First-principles data

According to DFT (PBEsol), AgAl3Bi2Se2 in P-4m2 has a unit cell volume (Z = 1) of 223.0 Å³ and a volume per atom of 27.88 Å³.

At the r2SCAN+rVV10 level, Cs2NpBr5Cl in I4mm shows a cell volume (18 atoms) of 648.5 Å³.

According to r2SCAN meta-GGA, LiTi2CO2 in P63/mmc has a unit cell volume of 115.4 Å³, a number of atoms in the cell of 12 and a volume per atom of 9.620 Å³.

At the r2SCAN meta-GGA level, BaYHO2 in Imma shows a volume of the unit cell (20 atoms) of 330.4 Å³.

According to DFT (PBEsol), Mn2Fe3Co3 in R-3m (remark: doubtful) has a cell volume V (hexagonal axes) of 244.2 Å³, a number of formula units Z of 3 and a volume per atom of 10.17 Å³.

At the DFT (PBE) level, B2 HfPt in Pm-3m shows a volume of the unit cell (Z = 1) of 37.10 Å³.

At the r2SCAN meta-GGA level, K2TiSi6O15 in P21 shows a unit-cell volume (Z = 2) of 653.3 Å³ and a volume per atom of 13.61 Å³.

At the r2SCAN meta-GGA level, Ba2Fe2O5 in C2/c shows a volume of the conventional unit cell of 592.9 Å³ and a number of formula units Z of 4.

According to SCAN, fcc Co has a volume of the conventional unit cell (4 atoms) of 42.85 Å³ and a volume per atom of 10.71 Å³.

According to DFT (PBEsol), the tantalum chromium nitride TaCrN2 in P4/mmm has a unit cell volume of 38.73 Å³ and a number of formula units Z of 1.

According to revPBE, fcc Fe (remark: not the ground state) has a volume of the conventional unit cell of 43.56 Å³, a number of atoms in the cell of 4 and a volume per atom of 10.89 Å³.

At the revPBE level, bcc Nb shows a unit cell volume of 36.82 Å³ and a number of atoms in the cell of 2.

At the r2SCANh level, the radium titanium oxide RaTiO3 in R3m shows a unit cell volume (hexagonal axes) of 206.8 Å³ and a number of atoms in the cell of 15.

At the HSE06 hybrid DFT level, ordered Ga0.25Al0.25In0.5P0.25As0.75 in Pmm2 shows a conventional cell volume of 199.0 Å³ and a number of atoms in the cell of 8.

At the MACE-MPA-0+D3(BJ) (machine-learned potential) level, TiSn3S5Se3 in Pm shows a unit cell volume (12 atoms) of 266.2 Å³.

At the r2SCAN meta-GGA level, Ce2MnCoSb2O2 in Pm shows a unit cell volume (Z = 1) of 159.2 Å³.

According to DFT-LDA, ordered CdSe0.5Te0.5 in P4/nmm has a unit-cell volume of 193.6 Å³, a number of atoms in the cell of 8 and a volume per atom of 24.20 Å³.

According to HSE06 hybrid DFT, CsAlC2S5O in P1 has a cell volume (10 atoms) of 221.5 Å³.

According to DFT (PBE), CuCo3 intermetallic in Cmmm has a cell volume V (8 atoms) of 89.14 Å³.

At the DFT (PBEsol) level, the copper tantalum oxide Cu2Ta4O11 in C2/c shows a unit-cell volume of 831.0 Å³ and a number of formula units Z of 4.

At the GFN1-xTB (tight binding) level, the tin germanide SnGe15 in P3m1 shows a volume of the unit cell of 396.1 Å³ and a number of formula units Z of 1.

According to MACE-MPA-0 (machine-learned potential), AgCu2SbTe4 in I-42m has a unit cell volume of 487.5 Å³, a number of formula units Z of 2 and a volume per atom of 30.47 Å³.

According to PET-OMat-S+D3(BJ) (machine-learned potential), the copper bismuth scandium selenide Cu2BiScSe4 in Fmm2 has a cell volume (Z = 4) of 811.6 Å³.

According to PBE+U, the sodium magnesium chromium fluoride NaMgCrF6 in P321 has a conventional cell volume of 331.6 Å³ and a number of atoms in the cell of 27.

At the DFT-LDA level, Cu2CdIn2Se3S2 in Cm shows a unit cell volume of 458.7 Å³ and a number of atoms in the cell of 20.

According to r2SCAN meta-GGA, phenakite (Be2SiO4) has a unit cell volume (hexagonal axes) of 1108 Å³ and a number of formula units Z of 18.

At the HSE06 hybrid DFT level, the potassium silver lead fluoride KAgPbF6 in P312 shows a unit cell volume of 176.9 Å³ and a number of formula units Z of 1.

At the r2SCAN meta-GGA level, the tantalum niobium germanide TaNb2Ge6 in C222 shows a volume of the conventional unit cell (Z = 2) of 290.2 Å³.

At the HSE06 hybrid DFT level, Gd3Pd5RhIn3 in Imm2 shows a conventional cell volume of 469.4 Å³, a number of formula units Z of 2 and a volume per atom of 19.56 Å³.

At the r2SCAN+rVV10 level, the erbium nickel rhodium arsenide Er2NiRhAs2 in P-6m2 shows a cell volume V (12 atoms) of 217.7 Å³ and a volume per atom of 18.14 Å³.

According to r2SCAN meta-GGA, cubic TiC has a volume of the conventional unit cell of 81.35 Å³ and a number of atoms in the cell of 8.

At the SevenNet-0 (machine-learned potential) level, the niobium titanium oxide Nb2TiO6 in P-3m1 shows a cell volume V (9 atoms) of 91.65 Å³.